Si5GeSb8 in Pm by MACE-MPA-0 (machine-learned potential) -> unit cell volume 454.8 Å³, number of formula units Z 1
C9GdHf16N36V in Cm by DFT (r2SCAN) -> conventional cell volume 1567 Å³, number of formula units Z 2
NiZn3 in I4/mmm by DFT (PBEsol) -> unit cell volume (Z = 2) 99.49 Å³
C2Mn4PtTa in Immm by DFT (PBEsol) -> cell volume 167.3 Å³, number of atoms in the cell 16
Hg3STe2 in Imm2 by Stillinger-Weber (force field) -> volume of the unit cell 366.3 Å³, number of atoms in the cell 12
NiPt3Se4 in R3m by rev-vdW-DF2 -> cell volume (hexagonal axes, Z = 3) 457.1 Å³
Ba3S5Si in P-43m by DFT (r2SCAN) -> cell volume V (9 atoms) 283.2 Å³
AlIn3N4 in Amm2 by DFT (r2SCAN) -> cell volume 227.1 Å³, number of formula units Z 2